{"compound": "NiRh6Pt5", "space_group": "Immm", "method": "r2SCAN+SOC", "μ₀H_a [T]": 11, "hardness parameter κ": 3.93, "theoretical maximum energy product [kJ/m³]": 23, "spin magnetisation [T]": 0.34}